With r²SCAN+rVV10 with HSE06 band edges, we obtain for the S vacancy (V(S)) in alpha-SnS (in the growth that favours it most) (remark: further charges may be stable) an E_form at the VBM (q = +2) of 0.55 eV, an E_form at the VBM (q = +1) of 1.03 eV, an E_form at the VBM (q = 0) of 1.49 eV, an E_form at the VBM (q = -1) of 2.63 eV and an E_form at the VBM (q = -2) of 3.73 eV. Calculations on a substitutional Pb impurity at the Bi site (Pb(Bi)) in Bi6HfO8(PO4)2 (C2, No. 5) (site 4c at 0.01 0 0.35, in the growth that favours it most) with r²SCAN with HSE06 band edges yield an E_form at the VBM (q = +1) of 0.86 eV, an E_form at the VBM (q = 0) of 1.57 eV and an E_form at the VBM (q = -1) of 2.41 eV. With r²SCAN with HSE06 band edges, we obtain for the Ga vacancy (V(Ga)) in CuBeGaSe3 (Cm, No. 8) (in the growth that favours it most) (remark: further charges may be stable) an E_form at the VBM (q = -2) of 2.12 eV and an E_form at the VBM (q = -3) of 3.36 eV. With r²SCAN with HSE06 band edges, we obtain for the H interstitial (H(i)) in Ga3O3(PO4) (R3m, No. 160) (in the growth that favours it most) an E_form at the VBM (q = +1) of -2.21 eV and an E_form at the VBM (q = -1) of 6.67 eV. With r²SCAN with HSE06 band edges, we obtain for the P vacancy (V(P)) in ZnInPS (R3m, No. 160) (in the growth that favours it most) (remark: further charges may be stable) an E_form at the VBM (q = +3) of 1.07 eV, an E_form at the VBM (q = +2) of 1.13 eV, an E_form at the VBM (q = +1) of 0.71 eV, an E_form at the VBM (q = 0) of 1.59 eV and an E_form at the VBM (q = -1) of 2.90 eV. With r²SCAN with HSE06 band edges, we obtain for a substitutional O impurity at the P site (O(P)) in ordered MgSiAs0.5P1.5 (C2, No. 5) (site 2b at 0 0.72 0.5, in the growth that favours it most) an E_form at the VBM (q = +1) of 1.09 eV, an E_form at the VBM (q = 0) of 2.21 eV and an E_form at the VBM (q = -1) of 3.66 eV. Calculations on a substitutional Cl impurity at the Se site (Cl(Se)) in BiCoSe (P213, No. 198) (in the growth that favours it most) with r²SCAN with HSE06 band edges yield an E_form at the VBM (q = +1) of 0.60 eV and an E_form at the VBM (q = 0) of 1.39 eV. Calculations on Te vacancy in alpha-As2Te3 (C2/m) (site 4i at 0.47 0 0.71, in the growth that favours it most) with r²SCAN+rVV10 with HSE06 band edges (remark: further charges may be stable) yield an E_form at the VBM (q = +2) of 0.48 eV and an E_form at the VBM (q = 0) of 1.39 eV. With r²SCAN+rVV10 with HSE06 band edges, we obtain for a Cd-on-Ag antisite defect (Cd(Ag)) in AgCd2AlTe4 (I-42m, No. 121) (in the growth that favours it most) an E_form at the VBM (q = +1) of -0.59 eV, an E_form at the VBM (q = 0) of 1.22 eV and an E_form at the VBM (q = -1) of 3.51 eV. Calculations on a substitutional Br impurity at the Cl site (Br(Cl)) in C8H14ClGaN6S2 (P-1, No. 2) (in equilibrium with the phases into which the crystal would decompose) with r²SCAN+rVV10 with HSE06 band edges yield an E_form at the VBM (q = 0) of -0.01 eV. With r²SCAN with HSE06 band edges, we obtain for a substitutional Li impurity at the Sr site (Li(Sr)) in Sr3Ga3SbSi2O14 (P321, No. 150) (in the growth that favours it most) (remark: further charges may be stable) an E_form at the VBM (q = 0) of 2.02 eV and an E_form at the VBM (q = -1) of 3.96 eV. With r²SCAN with HSE06 band edges, we obtain for Tb on Cu's site in Cu3GaAl2Se6 (C2) (site 2a at 0 0 0, in the growth that favours it most) (remark: further charges may be stable) an E_form at the VBM (q = +2) of 0.86 eV, an E_form at the VBM (q = +1) of 2.38 eV, an E_form at the VBM (q = 0) of 3.72 eV, an E_form at the VBM (q = -1) of 6.05 eV and an E_form at the VBM (q = -2) of 8.18 eV. Calculations on the H interstitial (H(i)) in Ag2MgGeO4 (I-4, No. 82) (in equilibrium with the phases into which the crystal would decompose) with r²SCAN with HSE06 band edges yield an E_form at the VBM (q = +1) of -0.24 eV and an E_form at the VBM (q = 0) of 1.69 eV. Calculations on the Si vacancy (V(Si)) in ordered Ge0.5Si0.5S2 (I-4, No. 82) (in the growth that favours it most) with r²SCAN with HSE06 band edges (remark: further charges may be stable) yield an E_form at the VBM (q = -3) of 10.89 eV and an E_form at the VBM (q = -4) of 14.93 eV. Calculations on a substitutional Cl impurity at the S site (Cl(S)) in arsenopyrite FeAsS (in the growth that favours it most) with r²SCAN with HSE06 band edges yield an E_form at the VBM (q = +1) of 1.08 eV, an E_form at the VBM (q = 0) of 1.76 eV and an E_form at the VBM (q = -1) of 3.05 eV. With r²SCAN with HSE06 band edges, we obtain for a Sc-on-Ga antisite defect (Sc(Ga)) in ordered Sc0.125Ga0.875N (Cm, No. 8) (site 2a at 0.09 0 0.67, in the growth that favours it most) an E_form at the VBM (q = 0) of 0.95 eV. Calculations on a substitutional F impurity at the O site (F(O)) in ordered Zr0.5Ti0.5O2 (P2/c, No. 13) (site 4g at 0.24 0.08 0.59, in the growth that favours it most) with r²SCAN with HSE06 band edges (remark: further charges may be stable) yield an E_form at the VBM (q = +1) of -3.58 eV and an E_form at the VBM (q = 0) of 0.32 eV. Calculations on the Y vacancy (V(Y)) in Y4Ga2O9 (P21/c, No. 14) (site 4e at 0.41 0.63 0.06, in the growth that favours it most) with r²SCAN with HSE06 band edges (remark: further charges may be stable) yield an E_form at the VBM (q = +3) of 3.53 eV, an E_form at the VBM (q = +2) of 4.04 eV, an E_form at the VBM (q = +1) of 4.80 eV, an E_form at the VBM (q = 0) of 6.14 eV, an E_form at the VBM (q = -1) of 7.57 eV and an E_form at the VBM (q = -2) of 8.55 eV. With r²SCAN with HSE06 band edges, we obtain for a substitutional Er impurity at the Al site (Er(Al)) in Al2(CN2)3 (R-3c, No. 167) (in equilibrium with the phases into which the crystal would decompose) an E_form at the VBM (q = 0) of 0.56 eV. Calculations on the Sb vacancy (V(Sb)) in InAl2Sb3 (Cc, No. 9) (site 4a at 0.13 0.09 0.39, in the growth that favours it most) with r²SCAN+rVV10 with HSE06 band edges yield an E_form at the VBM (q = -3) of 5.49 eV. Calculations on a substitutional Eu impurity at the Zn site (Eu(Zn)) in beta-Zn2P2O7 (C2/m, No. 12) (in the growth that favours it most) with r²SCAN with HSE06 band edges yield an E_form at the VBM (q = +1) of -1.79 eV, an E_form at the VBM (q = 0) of 1.56 eV and an E_form at the VBM (q = -1) of 7.68 eV. Calculations on a S-on-Se antisite defect (S(Se)) in Bi2Se2S (Pnma, No. 62) (site 4c at 0.22 0.25 0.3, in the growth that favours it most) with r²SCAN+rVV10 with HSE06 band edges (remark: further charges may be stable) yield an E_form at the VBM (q = +2) of -0.46 eV and an E_form at the VBM (q = 0) of 0.03 eV. Calculations on the Tb vacancy (V(Tb)) in Tb7RhI12 (R-3, No. 148) (site 3a at 0 0 0, in the growth that favours it most) with r²SCAN+rVV10 with HSE06 band edges (remark: further charges may be stable) yield an E_form at the VBM (q = -1) of 0.38 eV. Calculations on B vacancy in CaSi(BO3)2 (R-3) (in the growth that favours it most) with r²SCAN with HSE06 band edges yield an E_form at the VBM (q = -3) of 15.60 eV. With r²SCAN+rVV10 with HSE06 band edges, we obtain for F on I's site in α-ZrI2 (P21/m) (site 2e at 0.1 0.25 0.11, in the growth that favours it most) an E_form at the VBM (q = 0) of 0.88 eV. With r²SCAN with HSE06 band edges, we obtain for an O interstitial (O(i)) in Y2O2Te (I4/mmm, No. 139) (in the growth that favours it most) (remark: further charges may be stable) an E_form at the VBM (q = 0) of 1.32 eV and an E_form at the VBM (q = -2) of 3.19 eV. With r²SCAN+rVV10 with HSE06 band edges, we obtain for interstitial H in Mg3Sb2 (P-3m1) (in the growth that favours it most) an E_form at the VBM (q = +1) of 1.59 eV and an E_form at the VBM (q = -1) of 1.93 eV. With r²SCAN+rVV10 with HSE06 band edges, we obtain for a substitutional Cl impurity at the O site (Cl(O)) in CsOH·3H2O (P21/c, No. 14) (site 4e at 0.0 0.71 0.1, in the growth that favours it most) an E_form at the VBM (q = +1) of -2.33 eV and an E_form at the VBM (q = -1) of 6.10 eV. With r²SCAN with HSE06 band edges, we obtain for the O vacancy (V(O)) in ZnGa3ON3 (P1, No. 1) (site 1a at 0.48 0.48 0.7, in equilibrium with the phases into which the crystal would decompose) (remark: further charges may be stable) an E_form at the VBM (q = +2) of -0.25 eV, an E_form at the VBM (q = +1) of 0.67 eV and an E_form at the VBM (q = 0) of 1.55 eV. With r²SCAN+rVV10 with HSE06 band edges, we obtain for a substitutional Mg impurity at the Cu site (Mg(Cu)) in NaLi2CuBr4 (I-42m, No. 121) (in equilibrium with the phases into which the crystal would decompose) (remark: further charges may be stable) an E_form at the VBM (q = +1) of -0.17 eV and an E_form at the VBM (q = -1) of 7.17 eV. With r²SCAN with HSE06 band edges, we obtain for a substitutional La impurity at the Hg site (La(Hg)) in Hg2(AsO4)F (C2/c, No. 15) (site 8f at 0.05 0.25 0.49, in equilibrium with the phases into which the crystal would decompose) (remark: further charges may be stable) an E_form at the VBM (q = 0) of 1.65 eV. Calculations on the Sb vacancy (V(Sb)) in Ba2InSbSe5 (Cmc21, No. 36) (in the growth that favours it most) with r²SCAN+rVV10 with HSE06 band edges (remark: By its imaginary polar vibration the perfect crystal would distort at 0 K, and these numbers are for the undistorted form) yield an E_form at the VBM (q = +1) of 0.93 eV and an E_form at the VBM (q = -3) of 2.53 eV.